Formula & Symmetry & Theory & Result \\
\hline
Ta2MoPt & P4/mmm, #123 & PET-OMAD-S (machine-learned potential) & unit cell volume 65.39 Å³; number of atoms in the cell 4 \\
Ba2SrCaAg & P4/mmm & r2SCAN meta-GGA & cell volume V (5 atoms) 258.6 Å³ \\
AgAlSe2 & Pna21, #33 & r²SCAN+rVV10 & unit cell volume 389.6 Å³; number of atoms in the cell 16; volume per atom 24.35 Å³ \\
Bi2Ge2Te5 & C2/m & r²SCAN+D4 & conventional cell volume 586.3 Å³; number of atoms in the cell 18 \\
cubic inverse perovskite Ca3GeO & - & MACE-MPA-0 (machine-learned potential) & unit-cell volume 109.3 Å³; number of atoms in the cell 5 \\
Al3N2As & I-4m2, #119 & GGA-PBEsol & unit cell volume (Z = 2) 164.5 Å³ \\
HfSnS2Se2 & P-1 & r²SCAN+D3(BJ) & cell volume (6 atoms) 147.8 Å³; volume per atom 24.63 Å³ \\
Mg2CdZnTe4 & P-4m2, #115 & GGA-PBEsol & unit cell volume 257.2 Å³; number of formula units Z 1 \\
Te2Se & R3m, #160 & rev-vdW-DF2 & conventional cell volume (hexagonal axes, Z = 3) 275.7 Å³ \\
TaMo2Se4Te2 & P3m1 & r²SCAN+D3(BJ) & unit cell volume 207.4 Å³; number of atoms in the cell 9; volume per atom 23.05 Å³ \\
LiV3O8 & P21/m & HSE06+D3 & conventional cell volume (Z = 2) 258.7 Å³ \\
BaLu2Te4 & Pnma & r²SCAN+rVV10 & unit cell volume (28 atoms) 949.2 Å³ \\
Mn2SeS & Pmmn, #59 & r2SCAN meta-GGA & volume of the unit cell (8 atoms) 146.8 Å³ \\
K2HfCl6 & Fm-3m, #225 & GGA-PBE & unit cell volume 1069 Å³; number of atoms in the cell 36 \\
GeSn3O8 & P-4m2, #115 & GGA-PBE & cell volume V 160.6 Å³; number of formula units Z 1; volume per atom 13.38 Å³ \\
ThCr2Si2-type LaPd2As2 & - & MS2 & cell volume 190.3 Å³; number of atoms in the cell 10 \\